Computed values

| formula | symmetry | case | method | remark | result |
|---|---|---|---|---|---|
| CaB$_{4}$S$_{7}$ | Pmn2$_{1}$ | V$_\text{Ca}$ defect | r2SCAN with HSE06 band edges | - | zero-phonon line energy E$_{ZPL}$ for capture of an electron by the defect with charge -1 2.65 eV; reorganization energy for electron capture by the q = -1 defect 0.32 eV; average phonon energy for electron capture in charge state -1 57 meV; lower bound on the Huang–Rhys factor S for electron capture in charge state -1 5.6; classical CC-diagram barrier to nonradiative electron trapping by a defect of charge -1 4.27 eV; free-to-bound emission peak (radiative electron capture, initial q = -1) 2.33 eV |
| orthorhombic-I HfO$_{2}$ | - | Nb$_\text{Hf}$ defect | r2SCAN with HSE06 band edges | - | ZPL energy for hole capture by the 0 charge state 3.79 eV; relaxation energy E$_{rel}$ (hole capture, initial charge 0) 0.87 eV; ⟨ħω⟩ (h⁺ capture, initial q = 0) 74 meV; Huang–Rhys factor S (lower bound, hole capture, q = 0) 11.7; luminescence band maximum for radiative capture of a hole by the defect with charge 0 2.92 eV |
| BaSiF$_{6}$ | R$\bar{3}$m | F$_\text{i}$ defect | r2SCAN with HSE06 band edges | - | zero-phonon line energy E$_{ZPL}$ for capture of an electron by the defect with charge 0 6.62 eV; reorganization energy for electron capture by the q = 0 defect 2.60 eV; average phonon energy for electron capture in charge state 0 53 meV; classical CC-diagram barrier to nonradiative electron trapping by a defect of charge 0 1.56 eV; free-to-bound emission peak (radiative electron capture, initial q = 0) 4.02 eV; PL FWHM (300 K, electron capture, initial charge 0) 0.99 eV |
| Hg$_{3}$Se$_{2}$Cl$_{2}$ | I2$_{1}$3 | V$_\text{Se}$ defect | r2SCAN+rVV10 with HSE06 band edges | further charges may be stable | ZPL energy for hole capture by the -2 charge state 2.42 eV; relaxation energy E$_{rel}$ (hole capture, initial charge -2) 0.54 eV; ⟨ħω⟩ (h⁺ capture, initial q = -2) 14 meV; classical hole capture barrier from the configuration coordinate diagram (initial charge -2) 1.66 eV; luminescence band maximum for radiative capture of a hole by the defect with charge -2 1.89 eV; PL band width W(300 K) for hole capture by the -2 state 0.40 eV |
| SnBe$_{2}$GeP$_{4}$ | I$\bar{4}$ | V$_\text{P}$ defect | r2SCAN with HSE06 band edges | - | zero-phonon line energy E$_{ZPL}$ for capture of an electron by the defect with charge +1 1.05 eV; reorganization energy for electron capture by the q = +1 defect 0.19 eV; average phonon energy for electron capture in charge state +1 33 meV; lower bound on the Huang–Rhys factor S for electron capture in charge state +1 5.8; classical CC-diagram barrier to nonradiative electron trapping by a defect of charge +1 0.94 eV; free-to-bound emission peak (radiative electron capture, initial q = +1) 0.85 eV |
| zincblende MgSe | F$\bar{4}$3m | V$_\text{Se}$ defect | r2SCAN+rVV10 with HSE06 band edges | - | ZPL energy for hole capture by the +1 charge state 1.92 eV; relaxation energy E$_{rel}$ (hole capture, initial charge +1) 1.19 eV; ⟨ħω⟩ (h⁺ capture, initial q = +1) 23 meV; Huang–Rhys factor S (lower bound, hole capture, q = +1) 51.0; classical hole capture barrier from the configuration coordinate diagram (initial charge +1) 0.11 eV; luminescence band maximum for radiative capture of a hole by the defect with charge +1 0.73 eV |
| PbB4O7 | No. 31 | substitutional Nd impurity at the Pb site | r2SCAN with HSE06 band edges | further charges may be stable | ZPL energy for hole capture by the 0 charge state 4.96 eV; relaxation energy E$_{rel}$ (hole capture, initial charge 0) 0.73 eV; ⟨ħω⟩ (h⁺ capture, initial q = 0) 102 meV; Huang–Rhys factor S (lower bound, hole capture, q = 0) 7.2; classical hole capture barrier from the configuration coordinate diagram (initial charge 0) 6.08 eV; luminescence band maximum for radiative capture of a hole by the defect with charge 0 4.23 eV |
| ordered Mg$_{0.5}$Hg$_{0.5}$S | P3m1 | S$_\text{i}$ defect | r2SCAN with HSE06 band edges | further charges may be stable | zero-phonon line energy E$_{ZPL}$ for capture of an electron by the defect with charge +2 1.22 eV; classical CC-diagram barrier to nonradiative electron trapping by a defect of charge +2 0.02 eV |
| InNbO4 | P2/c | F on O's site, site 4g at 0.24 0.12 0.6 | HSE06 | further charges may be stable | ZPL energy for hole capture by the 0 charge state 4.06 eV; relaxation energy E$_{rel}$ (hole capture, initial charge 0) 1.01 eV; ⟨ħω⟩ (h⁺ capture, initial q = 0) 78 meV; Huang–Rhys factor S (lower bound, hole capture, q = 0) 13.0; classical hole capture barrier from the configuration coordinate diagram (initial charge 0) 2.31 eV; luminescence band maximum for radiative capture of a hole by the defect with charge 0 3.05 eV |
| Bi3InMo2O12 | C2/c | interstitial H | r2SCAN with HSE06 band edges | - | ZPL energy for hole capture by the 0 charge state 3.00 eV; relaxation energy E$_{rel}$ (hole capture, initial charge 0) 0.83 eV; ⟨ħω⟩ (h⁺ capture, initial q = 0) 78 meV; Huang–Rhys factor S (lower bound, hole capture, q = 0) 10.7; classical hole capture barrier from the configuration coordinate diagram (initial charge 0) 1.40 eV; luminescence band maximum for radiative capture of a hole by the defect with charge 0 2.16 eV |
| SnYF$_{7}$ | P2$_{1}$/c | Y$_\text{Sn}$ defect | r2SCAN with HSE06 band edges | further charges may be stable | zero-phonon line energy E$_{ZPL}$ for capture of an electron by the defect with charge 0 4.67 eV; reorganization energy for electron capture by the q = 0 defect 2.73 eV; average phonon energy for electron capture in charge state 0 51 meV; lower bound on the Huang–Rhys factor S for electron capture in charge state 0 53.5; classical CC-diagram barrier to nonradiative electron trapping by a defect of charge 0 0.34 eV; free-to-bound emission peak (radiative electron capture, initial q = 0) 1.94 eV |
| Na$_{2}$Te$_{2}$O$_{5}$ | C2/c | Na$_\text{i}$ defect | r2SCAN with HSE06 band edges | further charges may be stable | ZPL energy for hole capture by the 0 charge state 2.62 eV; relaxation energy E$_{rel}$ (hole capture, initial charge 0) 1.73 eV; ⟨ħω⟩ (h⁺ capture, initial q = 0) 39 meV; Huang–Rhys factor S (lower bound, hole capture, q = 0) 44.8; classical hole capture barrier from the configuration coordinate diagram (initial charge 0) 0.12 eV; luminescence band maximum for radiative capture of a hole by the defect with charge 0 0.89 eV |
| Bi$_{2}$S$_{6}$O$_{21}$ | P$\bar{1}$ | Li$_\text{i}$ defect | r2SCAN+rVV10 with HSE06 band edges | - | ZPL energy for hole capture by the 0 charge state 4.80 eV; relaxation energy E$_{rel}$ (hole capture, initial charge 0) 3.43 eV; luminescence band maximum for radiative capture of a hole by the defect with charge 0 1.38 eV; PL band width W(300 K) for hole capture by the 0 state 1.09 eV |
| ilmenite NbLiO$_{3}$ | - | V$_\text{O}$ defect | r2SCAN with HSE06 band edges | further charges may be stable | ZPL energy for hole capture by the +1 charge state 3.81 eV; relaxation energy E$_{rel}$ (hole capture, initial charge +1) 1.44 eV; ⟨ħω⟩ (h⁺ capture, initial q = +1) 52 meV; Huang–Rhys factor S (lower bound, hole capture, q = +1) 27.5 |
| beta-B$_{2}$O$_{3}$ | Cmc2$_{1}$ | V$_\text{O}$ defect, 4a site at (0, 0.25, 0.93) | r2SCAN with HSE06 band edges | further charges may be stable | ZPL energy for hole capture by the -1 charge state 7.03 eV; relaxation energy E$_{rel}$ (hole capture, initial charge -1) 2.42 eV; ⟨ħω⟩ (h⁺ capture, initial q = -1) 96 meV; Huang–Rhys factor S (lower bound, hole capture, q = -1) 25.2; classical hole capture barrier from the configuration coordinate diagram (initial charge -1) 2.20 eV; luminescence band maximum for radiative capture of a hole by the defect with charge -1 4.61 eV |
| VZnAgO$_{4}$ | I$\bar{4}$ | Ag$_\text{Zn}$ defect | r2SCAN with HSE06 band edges | further charges may be stable | zero-phonon line energy E$_{ZPL}$ for capture of an electron by the defect with charge 0 2.22 eV; reorganization energy for electron capture by the q = 0 defect 0.62 eV; average phonon energy for electron capture in charge state 0 68 meV; classical CC-diagram barrier to nonradiative electron trapping by a defect of charge 0 1.04 eV; free-to-bound emission peak (radiative electron capture, initial q = 0) 1.60 eV; PL FWHM (300 K, electron capture, initial charge 0) 0.52 eV |
| SnPt$_{2}$Ti$_{2}$Si | Pm | V$_\text{Sn}$ defect, site 1b, x/a = 0.37, y/b = 0.5, z/c = 0.62 | r2SCAN with HSE06 band edges | further charges may be stable | ZPL energy for hole capture by the -1 charge state 0.76 eV; relaxation energy E$_{rel}$ (hole capture, initial charge -1) 0.12 eV; ⟨ħω⟩ (h⁺ capture, initial q = -1) 22 meV; Huang–Rhys factor S (lower bound, hole capture, q = -1) 5.4; classical hole capture barrier from the configuration coordinate diagram (initial charge -1) 0.86 eV; luminescence band maximum for radiative capture of a hole by the defect with charge -1 0.64 eV |
| DyOF | R-3m | O on F's site | r2SCAN with HSE06 band edges | - | zero-phonon line energy E$_{ZPL}$ for capture of an electron by the defect with charge 0 5.43 eV; reorganization energy for electron capture by the q = 0 defect 1.37 eV; average phonon energy for electron capture in charge state 0 44 meV; lower bound on the Huang–Rhys factor S for electron capture in charge state 0 31.4; classical CC-diagram barrier to nonradiative electron trapping by a defect of charge 0 3.00 eV; free-to-bound emission peak (radiative electron capture, initial q = 0) 4.06 eV |
| rutile MgF$_{2}$ | P4$_{2}$/mnm | Mg$_\text{i}$ defect | r2SCAN with HSE06 band edges | further charges may be stable | ZPL energy for hole capture by the 0 charge state 7.92 eV; relaxation energy E$_{rel}$ (hole capture, initial charge 0) 2.08 eV; ⟨ħω⟩ (h⁺ capture, initial q = 0) 51 meV; Huang–Rhys factor S (lower bound, hole capture, q = 0) 41.1; classical hole capture barrier from the configuration coordinate diagram (initial charge 0) 4.08 eV; luminescence band maximum for radiative capture of a hole by the defect with charge 0 5.83 eV |
| ordered Cd$_{0.5}$Zn$_{0.5}$Se | P3m1 | V$_\text{Se}$ defect, Wyckoff site 1b, x = 1/3, y = 2/3, z = 0.85 | r2SCAN+rVV10 with HSE06 band edges | further charges may be stable | zero-phonon line energy E$_{ZPL}$ for capture of an electron by the defect with charge +2 1.02 eV; classical CC-diagram barrier to nonradiative electron trapping by a defect of charge +2 0.01 eV |
| geikielite (MgTiO3) | R-3 | O vacancy | r2SCAN with HSE06 band edges | further charges may be stable | ZPL energy for hole capture by the +1 charge state 3.61 eV; relaxation energy E$_{rel}$ (hole capture, initial charge +1) 1.14 eV; ⟨ħω⟩ (h⁺ capture, initial q = +1) 61 meV; Huang–Rhys factor S (lower bound, hole capture, q = +1) 18.6; classical hole capture barrier from the configuration coordinate diagram (initial charge +1) 1.34 eV; luminescence band maximum for radiative capture of a hole by the defect with charge +1 2.47 eV |
| spinel Sc$_{2}$MgSe$_{4}$ | Fd$\bar{3}$m | Sc$_\text{i}$ defect | r2SCAN with HSE06 band edges | - | ZPL energy for hole capture by the +2 charge state 1.28 eV; relaxation energy E$_{rel}$ (hole capture, initial charge +2) 0.24 eV; luminescence band maximum for radiative capture of a hole by the defect with charge +2 1.04 eV; PL band width W(300 K) for hole capture by the +2 state 0.27 eV |
| chalcopyrite CuBSe$_{2}$ | I$\bar{4}$2d | Br$_\text{Se}$ defect | r2SCAN with HSE06 band edges | - | ZPL energy for hole capture by the 0 charge state 1.21 eV; relaxation energy E$_{rel}$ (hole capture, initial charge 0) 0.19 eV; ⟨ħω⟩ (h⁺ capture, initial q = 0) 42 meV; Huang–Rhys factor S (lower bound, hole capture, q = 0) 4.6; classical hole capture barrier from the configuration coordinate diagram (initial charge 0) 1.32 eV; luminescence band maximum for radiative capture of a hole by the defect with charge 0 1.01 eV |
| MgSe$_{2}$O$_{5}$ | Pbcn | Cl$_\text{O}$ defect, Wyck. 4c, x/a = 0, y/b = 0.43, z/c = 0.25 | r2SCAN with HSE06 band edges | further charges may be stable | ZPL energy for hole capture by the 0 charge state 2.47 eV; relaxation energy E$_{rel}$ (hole capture, initial charge 0) 1.93 eV; ⟨ħω⟩ (h⁺ capture, initial q = 0) 33 meV; Huang–Rhys factor S (lower bound, hole capture, q = 0) 58.0; classical hole capture barrier from the configuration coordinate diagram (initial charge 0) 0.04 eV |
| Ba8In8O19 | Cm | C on O's site, site 4b at 0.28 0.39 0.22 | r2SCAN with HSE06 band edges | - | zero-phonon line energy E$_{ZPL}$ for capture of an electron by the defect with charge +3 1.53 eV; reorganization energy for electron capture by the q = +3 defect 0.65 eV; average phonon energy for electron capture in charge state +3 41 meV; lower bound on the Huang–Rhys factor S for electron capture in charge state +3 15.8; free-to-bound emission peak (radiative electron capture, initial q = +3) 0.87 eV |
| Mg$_{6}$SeS$_{5}$ | C2/m | Se$_\text{S}$ defect, 4g (0, 0.33, 0) | r2SCAN with HSE06 band edges | - | zero-phonon line energy E$_{ZPL}$ for capture of an electron by the defect with charge +1 3.32 eV |
| LaBa$_{2}$SbO$_{6}$ | R$\bar{3}$ | Sb$_\text{La}$ defect | r2SCAN with HSE06 band edges | - | zero-phonon line energy E$_{ZPL}$ for capture of an electron by the defect with charge +1 3.38 eV; reorganization energy for electron capture by the q = +1 defect 0.94 eV; average phonon energy for electron capture in charge state +1 63 meV; lower bound on the Huang–Rhys factor S for electron capture in charge state +1 14.9; classical CC-diagram barrier to nonradiative electron trapping by a defect of charge +1 1.58 eV; free-to-bound emission peak (radiative electron capture, initial q = +1) 2.44 eV |
| In2Te3 | I41md | Zn on In's site | r2SCAN+rVV10 with HSE06 band edges | further charges may be stable | zero-phonon line energy E$_{ZPL}$ for capture of an electron by the defect with charge 0 1.51 eV; reorganization energy for electron capture by the q = 0 defect 0.43 eV; average phonon energy for electron capture in charge state 0 13 meV; lower bound on the Huang–Rhys factor S for electron capture in charge state 0 32.8; classical CC-diagram barrier to nonradiative electron trapping by a defect of charge 0 0.69 eV; free-to-bound emission peak (radiative electron capture, initial q = 0) 1.08 eV |
| beta-Sr2SiO4 | P21/c | C on O's site, site 4e at 0.35 0.23 0.82 | HSE06 | further charges may be stable | ZPL energy for hole capture by the -1 charge state 3.54 eV; relaxation energy E$_{rel}$ (hole capture, initial charge -1) 1.11 eV; ⟨ħω⟩ (h⁺ capture, initial q = -1) 65 meV; Huang–Rhys factor S (lower bound, hole capture, q = -1) 17.2; classical hole capture barrier from the configuration coordinate diagram (initial charge -1) 1.32 eV; luminescence band maximum for radiative capture of a hole by the defect with charge -1 2.42 eV |
| Ga$_{2}$ZnSe$_{4}$ | P$\bar{4}$2m | V$_\text{Zn}$ defect | r2SCAN with HSE06 band edges | - | zero-phonon line energy E$_{ZPL}$ for capture of an electron by the defect with charge -1 0.74 eV; reorganization energy for electron capture by the q = -1 defect 0.51 eV; average phonon energy for electron capture in charge state -1 21 meV; lower bound on the Huang–Rhys factor S for electron capture in charge state -1 24.1; classical CC-diagram barrier to nonradiative electron trapping by a defect of charge -1 0.03 eV |
| BiSb$_{3}$Te$_{6}$ | Cm | V$_\text{Te}$ defect, 2a site at (0.77, 0, 0.59) | r2SCAN+rVV10 with HSE06 band edges | further charges may be stable | zero-phonon line energy E$_{ZPL}$ for capture of an electron by the defect with charge +1 0.26 eV; reorganization energy for electron capture by the q = +1 defect 0.18 eV; average phonon energy for electron capture in charge state +1 11 meV; lower bound on the Huang–Rhys factor S for electron capture in charge state +1 16.6; classical CC-diagram barrier to nonradiative electron trapping by a defect of charge +1 0.01 eV |
| beta-AlF$_{3}$ | - | Si$_\text{Al}$ defect, Wyckoff position 8d at (0.25, 0.25, 0) | r2SCAN with HSE06 band edges | - | ZPL energy for hole capture by the -1 charge state 8.15 eV; relaxation energy E$_{rel}$ (hole capture, initial charge -1) 2.74 eV; ⟨ħω⟩ (h⁺ capture, initial q = -1) 61 meV; Huang–Rhys factor S (lower bound, hole capture, q = -1) 45.0; classical hole capture barrier from the configuration coordinate diagram (initial charge -1) 2.67 eV; luminescence band maximum for radiative capture of a hole by the defect with charge -1 5.41 eV |